DFT results

We ran r2SCAN+rVV10 with HSE06 band edges on a Pb (100)/Sb2Se3 (101) Schottky contact, coincidence cell 2 (remark: this method failed a lab check: a barrier's change between two metals on one substrate) and found that its electron barrier is -0.0247 eV and its hole barrier is 1.37 eV.